Simulation summary

## AlCrO2Zr6 (Amm2)
PBEsol results
volume of the unit cell (Z = 2): 327.8 Å³
volume per atom: 16.39 Å³

## AgPd2Sc3 (P4/mmm)
r²SCAN results
volume of the unit cell (Z = 1): 111.8 Å³

## Ga5PdRu4 (P4/mmm)
PET-MAD-S 1.6 (machine-learned potential) results
volume of the unit cell: 136.4 Å³
number of atoms in the cell: 10
volume per atom: 13.64 Å³

## AlGaHf (Imma)
PET-OMat-S (machine-learned potential) results
volume of the unit cell: 205.3 Å³
number of atoms in the cell: 12

## Na2Se4TaV (P-6m2)
r²SCAN results
volume of the unit cell: 161.6 Å³
number of atoms in the cell: 8
volume per atom: 20.20 Å³

## CPb2Th2 (P-3m1)
r²SCAN results
volume of the unit cell: 131.8 Å³
number of formula units Z: 1

## Hf2Si (P-62m)
HSE12 results
volume of the unit cell: 170.6 Å³
number of formula units Z: 3

## Ga2In2Se5Te (Cm)
HSE06+D3(BJ) results
volume of the unit cell: 509.8 Å³
number of formula units Z: 2

## BaSb2 (P6/mmm)
PET-MAD-S 1.6 (machine-learned potential) results
volume of the unit cell: 110.1 Å³
number of formula units Z: 1
volume per atom: 36.71 Å³

## AsIn4N2P (P-42m)
PBEsol results
volume of the unit cell: 164.4 Å³
number of formula units Z: 1

## B2Pt4Zn (P-3m1)
r²SCAN results
volume of the unit cell (Z = 1): 90.93 Å³

## AgAu2In4Pd4Zn (Cm)
PBEsol results
volume of the unit cell (Z = 2): 406.0 Å³

## Cr2Mo2N5V (R3m)
MACE-MPA-0 (machine-learned potential) results
remark: doubtful: it relaxed to a cell whose proportions differ from the given one's by over 8%
volume of the unit cell (hexagonal axes, 30 atoms): 280.7 Å³

## CrVO(PO4) (C2/c)
PBE results
volume of the unit cell (Z = 4): 358.1 Å³

## CGe4SiSn2 (Pm)
r²SCAN results
volume of the unit cell (Z = 1): 176.5 Å³

## O2RaSr (Fd-3m)
r²SCAN results
volume of the unit cell: 1292 Å³
number of atoms in the cell: 64